compound	space group	case	method	remark	result	lab value
Ba6RhAu	C2/m	-	r²SCAN+rVV10	-	total DOS at the Fermi energy calculated with SOC 0.71 per eV per atom	-
BaGd2O4	Pnma	-	r²SCAN	-	0 K compliance matrix element S11 7.43 1/TPa; 0 K compliance matrix element S22 5.13 1/TPa; 0 K compliance matrix element S33 6.87 1/TPa; 0 K compliance matrix element S12 -1.38 1/TPa; 0 K compliance matrix element S13 -2.16 1/TPa; 0 K compliance matrix element S23 -1.76 1/TPa	-
Mn2SrCl6	P-31m, No. 162	-	r²SCAN+U+rVV10 shifted to the HSE06 gap	-	refractive index in the long-wavelength limit 1.75; high-frequency dielectric constant ε∞ 3.06; optical constant n at 589 nm 1.77; Δn(λ → ∞) 0.011; birefringence at a wavelength of 589 nm 0.012; Abbe number 43	-
PtCaP	P-3m1, No. 164	neutral Va_Ca defect, relative to the pure elements, supercell of 54 atoms	GGA-PBEsol	doubtful	defect formation enthalpy ΔHf 4.15 eV	-
Bi4Y2LaCa	P2/m, No. 10	-	r²SCAN+rVV10	-	CIELAB lightness L* 64; redness (a*) 0.00; CIELAB b* 2; CIELAB chroma C* 2	-
YBa2F7(11-1) surface	C2/c, No. 15	-	r²SCAN	-	E_surf 0.46 J m⁻²	-
ordered GaP0.6Sb0.4	R3m, No. 160	in the In5P3Sb2 lattice	r²SCAN	-	softest optical mode frequency at q = 0 (negative if unstable) 38.76 1/cm	-
Hf3Ge2(110) on an Al2TiO5(010) substrate	-	-	r²SCAN+rVV10	-	shortest film–substrate distance 2.20 Å; interface dipole -0.33 eV	-
RhPdCo2Se6	R3, No. 146	-	r²SCAN	-	volume per atom 18.2 Å³/atom	-
Cu3CoSc4	P4/mmm, No. 123	-	r²SCAN	-	formation energy -0.28 eV per atom	-
amorphous Co51Fe29P20	-	-	r²SCAN	a learned potential made the glass	harmonic cV at 500 K 0.459 J/(g K); harmonic cV at 600 K 0.464 J/(g K)	-
beta-PbO	Pbcm, No. 57	-1.6% [001] uniaxial strain	rev-vdW-DF2	-	calculated Eg 2.00 eV	unstrained PbO (massicot (β), Pbcm): band gap 2.8 eV (approximate value)
SnAlPt2Sr	P21/m, No. 11	-	r²SCAN	-	CIELAB lightness L* 81; redness (a*) -2; CIELAB b* 11; CIELAB chroma C* 11	-
BiY2K3O6	C2/m, No. 12	-	r²SCAN	-	hole effective mass mh* at 18° from [100] 2.5 mₑ; hole effective mass along [010] 3.4 mₑ; hole effective mass at 18° from the c* axis 15 mₑ	-
VCr2S4	C2/m, No. 12	temperature: 600 K	r²SCAN	-	50% quantile of the κL-weighted phonon frequency distribution for a 100 nm grain size 96 1/cm; 90% quantile of the κL-weighted phonon frequency distribution for a 100 nm grain size 180 1/cm	-
double perovskite TaDyBa2O6	Fm-3m, No. 225	-	r²SCAN shifted to the HSE06 gap	4f levels left out	refractive index in the long-wavelength limit 2.01; high-frequency dielectric constant ε∞ 4.04; optical constant n at 589 nm 2.05; Abbe number 37; direct absorption edge (α = 1 μm⁻¹) 5.17 eV; calculated offset of the absorption onset above the band gap 0.20 eV	-
zinc-blende GaP	-	H_i–Va_P center	HSE	v_P–H_i(-2) can rearrange into a lower defect; v_P–H_i can rearrange into a lower defect	magnetic moment (q = -2) 0 Bohr magnetons	-
Bi2Al9Sb9	R3m, No. 160	-	HSE	-	calculated Eg 0.85 eV	-
CuK2Br5	I4mm, No. 107	-	r²SCAN+rVV10	-	average electron effective mass 0.89 mₑ	-
Mo(100) on a PtGeSe(010) substrate	-	-	r²SCAN+rVV10	-	shortest film–substrate distance 2.53 Å; interface dipole -0.99 eV	-
CeNaCs2Br6 double perovskite	-	-	r²SCAN+U	-	VBM-referenced center of mass of the occupied Br 4p partial DOS -2.39 eV	-
ordered LaAu2Sn1.5Ge0.5	P-4m2, No. 115	-	r²SCAN	-	main component Vzz of the EFG tensor at La 2.48 ×10²¹ V/m²; η of the EFG at La 0.39; absolute value of the nuclear quadrupole coupling constant of lanthanum 12.3 MHz; highest nuclear quadrupole resonance frequency of lanthanum 2.60 MHz; main component Vzz of the EFG tensor at Ge -7.99 ×10²¹ V/m²; η of the EFG at Ge 0.00	-
SnAg(110) surface	I4/m, No. 87	22.5 Å thin film	r²SCAN	-	mean NN distance 2.886 Å; extent of the slab's atomic coordinates along the surface normal 21.62 Å; minimum nearest-neighbour distance 2.842 Å	-
LuP5O14	C2/c, No. 15	-	r²SCAN shifted to the HSE06 gap	-	refractive index in the long-wavelength limit 1.61; high-frequency dielectric constant ε∞ 2.58; optical constant n at 589 nm 1.62; Δn(λ → ∞) 0.028; birefringence at a wavelength of 589 nm 0.029; Abbe number 81	-